First-principles data

At the r2SCAN level, cubic intermetallic ZnHfPtPd (F4̄3m) (cell parameters taken from MgHfPtPd) shows a density of states within about 0.2 eV of the Fermi level of 0.487 states/eV per atom, a mean Fermi velocity of 6.237 10⁵ m/s, a Drude plasma energy (mean over directions) of 5.617 eV and a resistivity times mean free path, ρλ (mean over directions) of 10.27 10⁻¹⁶ Ω m².
At the r2SCAN+SOC level, PbSi4C (Imm2) (-3.6% uniaxial strain along [010], other dimensions held) shows a density of states within about 0.2 eV of the Fermi level of 0.247 states/eV per atom and a uniaxial stress, positive in tension of -6.727 GPa.
According to PBEsol, rhombohedral intermetallic MgRh₅ (R32) (+2.4% isotropic strain within the (0001) plane) has a density of states within about 0.2 eV of the Fermi level of 1.465 states/eV per atom, an energy relative to the unstrained cell of 18.98 meV/atom and a mean in-plane stress, positive in tension of 8.536 GPa.
According to r2SCAN, hexagonal ZrPdSi (zirconium palladium silicide) (P6̄2m) has a density of states within about 0.2 eV of the Fermi level of 0.406 states/eV per atom.